r2SCAN predicts that Sc6Ga2Sn [Immm] has a mean Bader charge (Sc) of 1.12 e, a mean Bader charge (Ga) of -2.17 e and a mean Bader charge (Sn) of -2.39 e. r2SCAN gives TiCoGe [P-62m, #189] a mean Bader charge (Ti) of 1.39 e, a mean Bader charge (Co) of -0.85 e and a mean Bader charge (Ge) of -0.54 e. r2SCAN+rVV10 predicts that C13H16O4S [P2_1, #4] has a mean Bader charge (C) of 0.10 e, a mean Bader charge (H) of 0.07 e, a mean Bader charge (O) of -1.26 e and a mean Bader charge (S) of 2.63 e. r2SCAN+rVV10 gives (C6H18N2)Cl2 [P-1, #2] a mean Bader charge (C) of 0.24 e, a mean Bader charge (H) of 0.13 e, a mean Bader charge (N) of -1.09 e and a mean Bader charge (Cl) of -0.77 e. r2SCAN predicts that La2Ir5P3 [Ibam] has a mean Bader charge (La) of 1.64 e, a mean Bader charge (Ir) of -0.58 e and a mean Bader charge (P) of -0.12 e. r2SCAN+rVV10 gives C14H14Cl2N2OZn [P-1, #2] a mean Bader charge (N) of -1.36 e, a mean Bader charge (H) of 0.08 e, a mean Bader charge (Zn) of 1.19 e, a mean Bader charge (C) of 0.21 e, a mean Bader charge (O) of -1.17 e and a mean Bader charge (Cl) of -0.68 e. r2SCAN gives Ba2AgSn [P2_1/m, #11] a mean Bader charge (Ba) of 1.18 e, a mean Bader charge (Ag) of -0.95 e and a mean Bader charge (Sn) of -1.41 e. r2SCAN gives LaAuAl4Ge2 [R-3m] a mean Bader charge (La) of 1.48 e, a mean Bader charge (Au) of -4.04 e, a mean Bader charge (Al) of 1.81 e and a mean Bader charge (Ge) of -2.34 e. r2SCAN predicts that CaZrP2 [R-3m, #166] has a mean Bader charge (Ca) of 1.42 e, a mean Bader charge (Zr) of 1.93 e and a mean Bader charge (P) of -1.67 e. r2SCAN gives Ba7In10 [R-3m, #166] a mean Bader charge (Ba) of 1.08 e and a mean Bader charge (In) of -0.75 e. r2SCAN+rVV10 gives TlYSe2 [P63/mmc] a mean Bader charge (Tl) of 0.58 e, a mean Bader charge (Y) of 1.95 e and a mean Bader charge (Se) of -1.27 e. r2SCAN+rVV10 gives SiAs [R-3m, #166] a mean Bader charge (Si) of 0.90 e and a mean Bader charge (As) of -0.90 e. r2SCAN gives Fe2AsTe3 [Pm] a mean Bader charge (Fe) of 0.34 e, a mean Bader charge (As) of -0.29 e and a mean Bader charge (Te) of -0.13 e. r2SCAN gives BaHf3N4 [P6_3/mmc, #194] a mean Bader charge (Ba) of 1.09 e, a mean Bader charge (Hf) of 2.19 e and a mean Bader charge (N) of -1.92 e. r2SCAN gives Ta4PtC2 [Cmcm] a mean Bader charge (Ta) of 1.52 e, a mean Bader charge (Pt) of -1.95 e and a mean Bader charge (C) of -2.07 e. r2SCAN gives Pd4Cu3Al2 [P-3m1, #164] a mean Bader charge (Pd) of -0.97 e, a mean Bader charge (Cu) of 0.04 e and a mean Bader charge (Al) of 1.88 e. r2SCAN gives PuSeS [P21/c] a mean Bader charge (Pu) of 1.77 e, a mean Bader charge (Se) of -0.53 e and a mean Bader charge (S) of -1.24 e. r2SCAN+rVV10 predicts that K2SrThSe4 [P2/m] has a mean Bader charge (K) of 0.80 e, a mean Bader charge (Sr) of 1.50 e, a mean Bader charge (Th) of 2.26 e and a mean Bader charge (Se) of -1.34 e. r2SCAN+rVV10 gives Cs4Re6(CN)4S9 [P-1] a mean Bader charge (Cs) of 0.88 e, a mean Bader charge (Re) of 1.02 e, a mean Bader charge (C) of 0.70 e, a mean Bader charge (N) of -1.44 e and a mean Bader charge (S) of -0.75 e. r2SCAN gives Cu6InGe [P-6m2, #187] a mean Bader charge (Cu) of -0.04 e, a mean Bader charge (In) of 0.33 e and a mean Bader charge (Ge) of -0.11 e. r2SCAN gives CeMgN2 [Pnma] a mean Bader charge (Ce) of 2.00 e, a mean Bader charge (Mg) of 1.68 e and a mean Bader charge (N) of -1.84 e. r2SCAN predicts that PrPdCd [P-62m] has a mean Bader charge (Pr) of 1.46 e, a mean Bader charge (Pd) of -1.21 e and a mean Bader charge (Cd) of -0.25 e. r2SCAN predicts that Cr3CoN [Cmcm, #63] has a mean Bader charge (Cr) of 0.80 e, a mean Bader charge (Co) of -0.80 e and a mean Bader charge (N) of -1.61 e. r2SCAN gives Dy2Tl [Pmmn] a mean Bader charge (Dy) of 1.07 e and a mean Bader charge (Tl) of -2.13 e. r2SCAN gives Bi2Cu2O2TeS [P4mm, #99] a mean Bader charge (Bi) of 1.73 e, a mean Bader charge (Cu) of 0.37 e, a mean Bader charge (O) of -1.24 e, a mean Bader charge (Te) of -0.72 e and a mean Bader charge (S) of -1.02 e. r2SCAN predicts that V6CoSn [Pm-3, #200] has a mean Bader charge (V) of 0.43 e, a mean Bader charge (Co) of -1.32 e and a mean Bader charge (Sn) of -1.28 e. r2SCAN+rVV10 predicts that NaCdSbTe3 [P2_1/m, #11] has a mean Bader charge (Na) of 0.86 e, a mean Bader charge (Cd) of 0.50 e, a mean Bader charge (Sb) of 0.68 e and a mean Bader charge (Te) of -0.68 e. r2SCAN+U gives double perovskite BaNdMn2O6 a mean Bader charge (Ba) of 1.57 e, a mean Bader charge (Nd) of 2.25 e, a mean Bader charge (Mn) of 1.90 e and a mean Bader charge (O) of -1.27 e. r2SCAN gives Ca8AgGa2 [C2/m, #12] a mean Bader charge (Ca) of 1.17 e, a mean Bader charge (Ag) of -3.21 e and a mean Bader charge (Ga) of -3.06 e. r2SCAN gives Ca7Au3 [Pbca, #61] a mean Bader charge (Ca) of 1.17 e and a mean Bader charge (Au) of -2.72 e. r2SCAN predicts that CoRh6Pt [C2/m, #12] has a mean Bader charge (Co) of 0.49 e, a mean Bader charge (Rh) of -0.03 e and a mean Bader charge (Pt) of -0.33 e. r2SCAN+U+rVV10 predicts that NiPdCl6 [P-31c] has a mean Bader charge (Ni) of 1.16 e, a mean Bader charge (Pd) of 1.03 e and a mean Bader charge (Cl) of -0.37 e.